Crystal  Space group  Case  Method  Remark  Top optical phonon [cm-1]
In2MoTi3  P4/mmm  -  PET-MAD-S 1.6 (machine-learned potential)  without LO-TO splitting  287
SrWS4  I41/a  -  PET-OMat-S (machine-learned potential)  without LO-TO splitting  462
BeCaBaSb2  Cmc21  +0.8% (100) biaxial strain  r2SCAN  without LO-TO splitting  354
AuBa  Pm-3m  -  PBEsol  without LO-TO splitting  80